formula & space group & case & functional & result \\
\hline
Li$_{6}$YLuAs$_{4}$ & C2/m & +3% biaxial strain in the (100) plane & DFT-HSE06 & calculated smallest valence-to-conduction band gap at the same k-point 0.665 eV; energy difference ΔE with respect to the unstrained lattice 13.80 meV per atom; average in-plane stress (σ$_{xx}$ + σ$_{yy}$)/2 (tensile > 0) 4.085 GPa \\
ordered BeGeP$_{1.5}$Sb$_{0.5}$ & C2 & - & PBEsol+D3(BJ) & calculated smallest valence-to-conduction band gap at the same k-point 0.765 eV \\